Ca$_5$Ge$_3$ in I4/mcm; DFT-r2SCAN; density 3.17 g/cm^3; ΔE vs. competing phases 1 meV/atom; atomization energy per atom 3.49 eV per atom; electronic density of states at the Fermi level N(E$_F$) 0.20 per eV per atom; vs experiment: density 3.16 g/cm³ (Cr5B3 type, single crystal, X-ray density)
Ti$_3$TaS$_2$ in P4mm; r2SCAN+rVV10; density 6.61 g/cm^3; ΔE vs. competing phases 158 meV/atom; atomization energy per atom 5.91 eV per atom; electronic density of states at the Fermi level N(E$_F$) 0.77 per eV per atom
LaZn3 in Cmcm; DFT-PBE; density 6.47 g/cm^3; ΔE vs. competing phases 17 meV/atom; atomization energy per atom 2.22 eV per atom; electronic density of states at the Fermi level N(E$_F$) 0.99 per eV per atom
Nb$_3$Si in I$\bar{4}$; DFT-r2SCAN; density 7.47 g/cm^3; ΔE vs. competing phases 47 meV/atom; atomization energy per atom 6.44 eV per atom; electronic density of states at the Fermi level N(E$_F$) 0.69 per eV per atom; vs experiment: Nb3Si (Ti3P type, P42/n): density 7.52 g/cm³ (from lattice parameters)
Gd$_2$Ni in P6$_3$/mmc; DFT-r2SCAN; density 7.82 g/cm^3; ΔE vs. competing phases 175 meV/atom; atomization energy per atom 4.27 eV per atom; electronic density of states at the Fermi level N(E$_F$) 0.87 per eV per atom
ZrRuNb2N4 in P-6m2; DFT-PBEsol; density 8.501 g/cm^3; avg. NN distance r$_{NN}$ 2.184 angstrom; unit cell dimension a 3.033 angstrom; unit cell dimension c 10.64 angstrom; mean Ru-site bond distance (CN = 6) 2.185 angstrom
BiTi$_2$NCl$_2$ in P2/m; optB86b-vdW; density 5.38 g/cm^3; ΔE vs. competing phases 76 meV/atom; electronic density of states at the Fermi level N(E$_F$) 0.37 per eV per atom
BaGdAu2Ge2 in P-3m1; DFT-r2SCAN; density 9.39 g/cm^3; atomization energy per atom 4.25 eV per atom; electronic density of states at the Fermi level N(E$_F$) 0.35 per eV per atom
Sr$_3$Bi$_2$Si$_3$O$_{12}$ in Ia$\bar{3}$d; DFT-r2SCAN; density 5.78 g/cm^3; ΔE vs. competing phases 66 meV/atom; atomization energy per atom 5.61 eV per atom
Rb$_3$LaF$_6$ in P2$_1$/c; DFT-r2SCAN; density 3.80 g/cm^3; ΔE vs. competing phases 44 meV/atom; atomization energy per atom 4.65 eV per atom
LuOAt in P2$_1$/c; r2SCAN+D4; density 8.92 g/cm^3
ThGeTe in Imm2; r2SCAN+rVV10; density 8.82 g/cm^3; atomization energy per atom 5.46 eV per atom; electronic density of states at the Fermi level N(E$_F$) 0.065 per eV per atom; vs experiment: ThGeTe (tetragonal): density 8.97 g/cm³ (powder, X-ray density)
BaMg2Mo3O12 in P213; r2SCAN+U; density 3.64 g/cm^3; ΔE vs. competing phases 84 meV/atom
Na$_2$PdS$_2$ in Immm, non-spin-polarized; DFT-r2SCAN; density 3.65 g/cm^3; atomization energy per atom 3.41 eV per atom
yttrium hexaboride in Pm$\bar{3}$m; DFT-r2SCAN; density 3.73 g/cm^3; ΔE vs. competing phases 13 meV/atom; atomization energy per atom 6.36 eV per atom; electronic density of states at the Fermi level N(E$_F$) 0.11 per eV per atom; vs experiment: density 3.67 g/cm³ (CaB6 type)
ScMo$_2$B$_6$ in C2/m; DFT-PBEsol; density 6.32 g/cm^3; electronic density of states at the Fermi level N(E$_F$) 0.36 per eV per atom
magnesium superoxide in P4$_2$2$_1$2; DFT-r2SCAN; density 2.65 g/cm^3; ΔE vs. competing phases 368 meV/atom; atomization energy per atom 3.45 eV per atom
wurtzite aluminum antimonide; DFT-PBEsol; density 4.242 g/cm^3; avg. NN distance r$_{NN}$ 2.662 angstrom; unit cell dimension a 4.338 angstrom; unit cell dimension c 7.145 angstrom; mean Sb-site bond distance (CN = 4) 2.664 angstrom; vs experiment: AlSb (F-43m): density 4.26 g/cm³ (300 K)
In$_2$NbMoS$_4$ in P$\bar{6}$m2; rev-vdW-DF2; density 5.40 g/cm^3; electronic density of states at the Fermi level N(E$_F$) 0.21 per eV per atom
CdNiF$_4$ in P2$_1$/c; r2SCAN+U; density 5.29 g/cm^3; ΔE vs. competing phases 34 meV/atom
SrPdGa in Pnma; DFT-r2SCAN; density 6.54 g/cm^3; atomization energy per atom 3.59 eV per atom; electronic density of states at the Fermi level N(E$_F$) 0.62 per eV per atom
La$_2$Pd$_6$Cu$_3$Al$_8$ in R$\bar{3}$m; DFT-PBE; density 6.97 g/cm^3; atomization energy per atom 4.30 eV per atom; electronic density of states at the Fermi level N(E$_F$) 0.39 per eV per atom
Hg$_3$Te$_2$At$_2$ in I2$_1$2$_1$2$_1$; r2SCAN+rVV10; density 8.25 g/cm^3; ΔE vs. competing phases -35 meV/atom
Li$_8$AlN in P3m1; DFT-r2SCAN; density 0.86 g/cm^3; ΔE vs. competing phases 13 meV/atom; atomization energy per atom 2.41 eV per atom; electronic density of states at the Fermi level N(E$_F$) 0.38 per eV per atom